Task: estimate the r2SCAN+U result for Cd2Fe3O8 in C2.
Answer: net spin moment 0.2 μB per atom

Q: What does r2SCAN meta-GGA give for a (110)-oriented Zn₂Pd₂Ba surface in I4/mmm?
A: The vacuum work function is 3.3 eV.

Task: estimate the r2SCAN meta-GGA result for SrNiIrCu in R3m.
Answer: average QTAIM atomic volume of Sr 19.7 Å^3, average QTAIM atomic volume of Ni 15.7 Å^3, average QTAIM atomic volume of Ir 27.0 Å^3 and average QTAIM atomic volume of Cu 15.7 Å^3

Q: What does r2SCAN meta-GGA give for IrCo₅Fe₂ in I4/mmm?
A: The absolute local spin moment on Fe including SOC is 2.99 Bohr magnetons, the absolute local spin moment on Co including SOC is 2.02 Bohr magnetons, the absolute local spin moment on Ir including SOC is 0.81 Bohr magnetons and the net μ_spin (SOC) is 16.05 μB per formula unit.